Calculated properties

* Ba3Nb2O2(PO4)4 (P-1), holes: HSE06+SOC thermoelectric power (TEP) at 300 K with doping of 1e+18 per cubic centimetre 640 μV/K, thermoelectric power (TEP) at 300 K with doping of 1e+19 per cubic centimetre 442 μV/K, thermoelectric power (TEP) at 300 K with doping of 1e+20 per cubic centimetre 247 μV/K, thermoelectric power (TEP) at 300 K with doping of 1e+21 per cubic centimetre 74 μV/K
* Ca$_3$RhGa$_3$Ge$_2$ (P$\bar{6}$2m, no. 189): r²SCAN elastic tensor component C$_{11}$ 105 GPa, elastic tensor component C$_{12}$ 46.4 GPa, elastic tensor component C$_{13}$ 48.7 GPa, elastic tensor component C$_{33}$ 140 GPa, elastic tensor component C$_{44}$ 58.6 GPa